Simulation summary

Compound  Space group  Functional  Result
ZrAsS  Immm  r²SCAN+rVV10  cell volume 229.9 Å³; number of atoms in the cell 12; volume per atom 19.16 Å³
Mn₆Cu₄Sr₈O₁₅S₄  C2/m  r²SCAN+rVV10  unit cell volume 1020 Å³; number of formula units Z 2
rocksalt SrTe  Fm3̄m  GGA-PBE  unit cell volume 303.9 Å³; number of formula units Z 4
MoO₃  Pc  r²SCAN  volume of the unit cell (Z = 4) 214.1 Å³
Ga2MoWO8F2  P-4m2  PET-OMat-S+D3(BJ) (machine-learned potential)  volume of the unit cell 187.9 Å³; number of atoms in the cell 14
Cu₂SrO₄  I4₁/a  r²SCANh  unit-cell volume 332.1 Å³; number of formula units Z 4
Al₁₅Pm₄Gd  R3̄m  PBE+U  unit cell volume (hexagonal axes) 1220 Å³; number of atoms in the cell 60
TaIrCu  Cmcm  GGA-PBEsol  unit cell volume (12 atoms) 179.1 Å³
zinc-blende TaN  F-43m  r²SCAN+rVV10  volume of the conventional unit cell 106.0 Å³; number of atoms in the cell 8; volume per atom 13.25 Å³
NaPaSe2  R-3m  r²SCAN+rVV10  unit-cell volume (hexagonal axes) 304.4 Å³; number of atoms in the cell 12
Ca4Te3O  Pm-3m  PET-MAD-S 1.6 (machine-learned potential)  unit cell volume 230.6 Å³; number of formula units Z 1
BaAl4  I4/mmm  RPBE  cell volume 242.6 Å³; number of atoms in the cell 10
2H-NbSe₂  -  r²SCAN+rVV10  cell volume 135.0 Å³; number of atoms in the cell 6
WRuAl3  I4mm  GGA-PBE  volume of the unit cell 145.7 Å³; number of formula units Z 2
Hf₂CN  P4/mmm  DFT-LDA  volume of the conventional unit cell 46.11 Å³; number of atoms in the cell 4; volume per atom 11.53 Å³
Sn₂Pb₂Se₂TeS  Cm  r²SCAN  cell volume (16 atoms) 469.5 Å³